Computed values

r2SCAN+D3(BJ)-ATM+SOC predicts that Pt2Cu5Ag (I4/mmm, #139) has a cell volume of 209.5 Å³ and a number of formula units Z of 2.
r²SCAN gives Cd5Se3Te2 (Imm2, #44) a volume of the conventional unit cell of 625.9 Å³ and a number of formula units Z of 2.